First-principles data

## tetragonal Ru4Al3B2 in P4/mmm, tetragonal
DFT (r2SCAN) results
volume of the unit cell: 210.6 Å³
number of atoms in the cell: 18
volume per atom: 11.70 Å³

## monoclinic V3S4 (trivanadium tetrasulfide) in C2/m, monoclinic
PET-OMat-S (machine-learned potential) results
unit cell volume (14 atoms): 217.2 Å³

## orthorhombic RuCo2GeSi2 in Amm2, orthorhombic
DFT (r2SCAN) results
unit-cell volume (12 atoms): 141.3 Å³
volume per atom: 11.77 Å³

## SnC3Si12 in P3m1
DFT (PBE) results
cell volume V (Z = 1): 274.8 Å³

## monoclinic Ca4PBr5 in C2/m, monoclinic
DFT (PBEsol) results
cell volume V: 594.0 Å³
number of formula units Z: 2

## orthorhombic InAuO in Cmme, orthorhombic
DFT (PBEsol) results
cell volume V (Z = 4): 235.1 Å³

## InSn in P-6m2
DFT-LDA results
cell volume: 152.5 Å³
number of formula units Z: 3
volume per atom: 25.42 Å³

## tetragonal MgIn8 in I4/mmm, tetragonal
DFT (r2SCAN) results
unit-cell volume: 456.7 Å³
number of atoms in the cell: 18

## beta-brass (CuZn)
PET-MAD-S 1.6 (machine-learned potential) results
conventional cell volume (2 atoms): 24.83 Å³

## monoclinic Sn3SiO8 in P2, monoclinic
rigid-ion Morse (force field) results
unit cell volume: 131.2 Å³
number of atoms in the cell: 12
volume per atom: 10.94 Å³

## HfNb in P21/m
SCAN+rVV10 results
cell volume: 77.65 Å³
number of formula units Z: 2

## tetragonal Sr2TiRuO6 in P4/mbm, tetragonal
MACE-MPA-0 (machine-learned potential) results
cell volume V: 248.2 Å³
number of atoms in the cell: 20

## tetragonal Mn2FeNi9 in P4/mmm, tetragonal
DFT (r2SCAN) results
volume of the unit cell (12 atoms): 132.6 Å³
volume per atom: 11.05 Å³

## W2TiN3 in P-6m2
DFT (PBEsol) results
cell volume (6 atoms): 59.30 Å³
volume per atom: 9.883 Å³

## orthorhombic Sr3Sn2S7 in Pbam, orthorhombic
DFT (r2SCAN) results
volume of the conventional unit cell (Z = 2): 593.8 Å³

## CdZnS2 in P3m1
PET-OMAD-S+D3(BJ) (machine-learned potential) results
cell volume: 85.02 Å³
number of formula units Z: 1